Computed values

Fe6Co (R-3m) | r2SCAN+DMFT at 600 K with a fixed double counting | magnetic ions' share of the states at the poorer edge of the gap by DMFT, taken as 0 if there is no gap or a wide band sets it: 0.00 % | mean lasting moment of the Fe atoms by DMFT: 1.85 μB
MnCo3Ga4 (P4/mmm), j: 0.4, double counting: fixed, bands: pbesol, kelvin: 600 | PBEsol+DMFT at 600 K with J = 0.4 eV and a fixed double counting | magnetic ions' share of the states at the poorer edge of the gap by DMFT, taken as 0 if there is no gap or a wide band sets it: 0.00 %
Ni18GaO38 (R-3, rhombohedral), double counting: following, bands: r2scan, kelvin: 600 | r2SCAN+DMFT at 600 K | magnetic ions' share of the states at the poorer edge of the gap by DMFT, taken as 0 if there is no gap or a wide band sets it: 0.00 %
hexagonal Mg2Ni | PBEsol+DMFT at 600 K with a fixed double counting | magnetic ions' share of the states at the poorer edge of the gap by DMFT, taken as 0 if there is no gap or a wide band sets it: 0.00 %